DFT results

r²SCAN run on Sr2Ir4Ga3Ge (P-4m2) finished: width of the energy range where the principal components of Re ε differ in sign = 0.00 eV, average interband ε₂ between 800 and 2500 nm = 29
r²SCAN run on triclinic Ag9Ge2O8(NO3) (#1) finished: bulk elastic modulus = 72 GPa
r²SCAN run on YFe2GeP (I4mm), (100) surface, 7.7 Å film (remark: doubtful) finished: specific surface energy = 1.63 J m⁻²
HSE run on cubic perovskite CsMgF3 finished: calculated Eg (direct) = 9.09 eV, calculated band gap with SOC = 8.90 eV, calculated smallest same-k valence-to-conduction gap with SOC = 8.90 eV
r²SCAN run on orthorhombic LaCoNi4 (110) surface (#65) finished: specific surface energy = 1.73 J m⁻²
rVV10 run on HfMoS3Te (P3m1), +1.6% biaxial strain in the (0001) plane finished: lowest q = 0 optical phonon frequency ν_opt (minus sign if imaginary) = 22.23 cm-1
r²SCAN+rVV10 run on CeYb3S6 (P21/m), (001) surface, ending in S over Yb finished: average surface energy of the two slab faces = 0.94 J m⁻², half the trace of the mean surface stress tensor (tensile positive) = 0.1 N/m
HSE06 + spin-orbit coupling run on In0.8125Ga0.1875As0.1875P0.6875Sb0.125/AlP0.4375Sb0.5625 on InP(001) finished: valence-band offset (In0.8125Ga0.1875As0.1875P0.6875Sb0.125 minus AlP0.4375Sb0.5625) = -0.002 eV, calculated band gap of In0.8125Ga0.1875As0.1875P0.6875Sb0.125 = 0.899 eV, calculated band gap of AlP0.4375Sb0.5625 = 1.367 eV
GGA-PBEsol run on cubic YTiF6 (#225), (110)-plane biaxial strain: +1% finished: magnetization M = 0.12 μ_B/atom
r²SCAN run on MnPd4Bi (C2/m) finished: electron occupation of the 6p subshell per bismuth atom = 3.2, centre of gravity of the occupied Bi 6p states with respect to the Fermi energy = -4.41 eV
r²SCAN run on monoclinic Ba2CaBi2CuF14 (#15) (remark: has imaginary modes; without LO-TO splitting) finished: highest optical phonon frequency at Γ = 475 cm-1
r²SCAN run on trigonal LuTiSbO6 (#149) finished: V/N = 12.1 Å3/atom
r²SCAN+rVV10 run on orthorhombic Ca5Te4Se (#71) finished: nearest-neighbour Ca–Se distance = 3.01 Å, nearest-neighbour Ca–Te distance = 3.12 Å
r²SCAN run on cubic Ce6Mg23Sn (#225) finished: μ0M = 0.039 T, spin polarization at the Fermi level = 4 %
PBEsol + spin-orbit coupling run on monoclinic WMo3 (#10) finished: phonon energy ħω below which 50% of the resistivity ρ(77 K) arises = 22 meV
r²SCAN run on orthorhombic Pt2TiSi (#63) finished: PDOS(EF) of platinum 5d orbitals per eV per atom of Pt = 0.27, PDOS(EF) of titanium 3d orbitals per eV per atom of Ti = 1.12, PDOS(EF) of silicon 3p orbitals per eV per atom of Si = 0.23
HSE run on monoclinic Ag2PdF7 (#15) finished: largest absolute integrated magnetization in any Ag atomic sphere = 0.29 Bohr magnetons, largest absolute integrated magnetization in any F atomic sphere = 0.21 Bohr magnetons
r²SCAN+rVV10 run on triclinic Cs2AgAsSe4 (#2) finished: nearest-neighbour As–Se distance = 2.31 Å, nearest-neighbour Ag–Se distance = 2.57 Å, nearest-neighbour Cs–Se distance = 3.51 Å
r²SCAN run on rhombohedral Ag2Ta4O11 (#167) finished: optical dielectric constant = 5.52, phonon contribution to the static permittivity = 69.6, real part of the refractive index = 2.35, birefringence magnitude = 0.094, below-gap reflectance = 0.162, high-frequency polarizability α∞ = 29.5 Å³ per formula unit
r²SCAN+rVV10 run on YInTe2 (R3m) finished: E_hull = 43 meV per atom, cohesive energy = 4.12 eV per atom, calculated density = 5.66 g/cm^3, spin-orbit-corrected formation energy per atom = -1.110 eV per atom
r²SCAN run on eta-Ti3NiAl2N finished: elastic tensor component C11 = 361 GPa, elastic tensor component C12 = 84.2 GPa, elastic tensor component C44 = 133 GPa
r²SCAN+rVV10 run on triclinic C36H34CoN2O6 (#2) finished: magnitude of the Co quadrupole coupling constant = 104 MHz, highest pure quadrupole resonance frequency of cobalt = 20.1 MHz
GGA-PBEsol run on tetragonal CaMgGa3 (100) surface (#119), 8.5 Å thick layer finished: E_vac − EF = 3.74 eV
HSE run on Cu6RhF12 (R-3) finished: calculated band gap = 0.00 eV
PBEsol+DMFT run on orthorhombic YRh2Al2 (#69) finished: maximum dynamically screened moment of a d shell in the paramagnetic state = 0.034 Bohr magnetons, maximum short-time (τ = 0) d-shell moment = 1.132 Bohr magnetons, QP mass enhancement = 1.025
r²SCAN run on orthorhombic Sr2Al2O5 (411) surface (#46) (remark: may be polar) finished: specific surface energy = 1.29 J m⁻²
r²SCAN run on rhombohedral CaGe(SO4)3 (#161) finished: electron Fröhlich parameter αe = 2.32, electron-polaron binding energy Eb = 167 meV, m*_pol (electron) = 0.71 mₑ, hole Fröhlich parameter αh = 9.76, mean longitudinal optical phonon energy = 70 meV
r²SCAN run on alpha-ZnP2O6 (#15), temperature: 600 K finished: median vg of heat-carrying phonons along the κ_max direction = 2.8 km s⁻¹, median lifetime of phonons carrying heat along the best-conducting direction = 0.49 ps
r²SCAN run on Bi3ScO6 (R-3) (remark: without LO-TO splitting) finished: highest optical phonon frequency at Γ = 633 cm-1
r²SCAN+U run on monoclinic GdV(PO4)2 (#5) finished: me* (DOS) = 35 mₑ, effective density of states in the conduction band at 300 K = 5.3e+21 cm^-3, energy offset of the next same-spin conduction band = 0.94 eV, hole effective mass = 19 mₑ, valence-band density-of-states effective mass = 14 mₑ, VB effective density of states at 300 K = 1.3e+21 cm^-3
r²SCAN run on rhombohedral ScTi3Mo2C6 (10-14) surface (#166) finished: E_vac − EF = 3.83 eV
r²SCAN run on TaO2F (P6/mmm) finished: V/N = 15.5 Å3/atom